First-principles data

With DFT-r2SCAN, we obtain for AgBiGe₂S₆ in C2/c, No. 15 a shear modulus of 15.6 GPa, a Young's modulus of 41.9 GPa, a Poisson ratio of 0.35, a density of 4.59 g/cm³, a hydrostatic bulk modulus of 44.4 GPa and a universal anisotropy index of 0.72.
With r²SCAN+rVV10, we obtain for NdAgCl₄ in P4/nbm, No. 125 a shear modulus of 9 GPa and a Young's modulus of 26 GPa.
Calculations on ZrGaAl6 in Cmmm with DFT-r2SCAN yield a shear modulus of 49.7 GPa, a Young's modulus of 126 GPa, a Poisson ratio of 0.27, a density of 3.95 g/cm³ and a hydrostatic bulk modulus of 90.7 GPa.
Calculations on SrMgSn in Pnma, No. 62 with DFT-r2SCAN yield a shear modulus of 30 GPa and a Young's modulus of 72 GPa.
Calculations on YB₂C in P4₂/mbc, No. 135 with DFT-r2SCAN yield a shear modulus of 148 GPa, a Young's modulus of 349 GPa, a Poisson ratio of 0.18, a density of 4.72 g/cm³, a hydrostatic bulk modulus of 179 GPa and a universal anisotropy index of 0.29.
Calculations on LiInSi₂O₆ pyroxene with DFT-r2SCAN yield a shear modulus of 62.1 GPa, a Young's modulus of 157 GPa, a Poisson ratio of 0.27, a density of 4.03 g/cm³, a hydrostatic bulk modulus of 109 GPa and a universal anisotropy index of 0.65.
With r²SCAN+rVV10, we obtain for La₆Bi₃SbTe₂ in C2/m, No. 12 a shear modulus of 31.2 GPa, a Young's modulus of 79.0 GPa, a Poisson ratio of 0.27, a density of 7.22 g/cm³, a hydrostatic bulk modulus of 56.4 GPa and a universal anisotropy index of 2.1.
Calculations on ordered ScIn₁.₅Al₀.₅ in Cmmm, No. 65 with DFT-r2SCAN yield a shear modulus of 46.5 GPa, a Young's modulus of 115 GPa, a Poisson ratio of 0.24, a density of 5.98 g/cm³, a hydrostatic bulk modulus of 72.4 GPa and a universal anisotropy index of 0.11.
Calculations on Ca₄NiO₆ in R-3c, No. 167 with r²SCAN+U yield a shear modulus of 72.1 GPa, a Young's modulus of 181 GPa, a Poisson ratio of 0.26, a density of 3.96 g/cm³, a hydrostatic bulk modulus of 125 GPa and a universal anisotropy index of 0.15.
With DFT-r2SCAN, we obtain for Zr₃TaC₂N₂ in R-3m, No. 166 a shear modulus of 184 GPa, a Young's modulus of 449 GPa, a Poisson ratio of 0.22, a density of 8.74 g/cm³, a hydrostatic bulk modulus of 271 GPa and a universal anisotropy index of 0.16.
With DFT-r2SCAN, we obtain for YCo₂AsN in Cmcm, No. 63 a shear modulus of 82.2 GPa, a Young's modulus of 210 GPa, a Poisson ratio of 0.28, a density of 7.38 g/cm³, a hydrostatic bulk modulus of 159 GPa and a universal anisotropy index of 0.22.
Calculations on Mg₂Pd in Fd-3m, No. 227 with r²SCAN+rVV10 yield a shear modulus of 32 GPa and a Young's modulus of 85 GPa.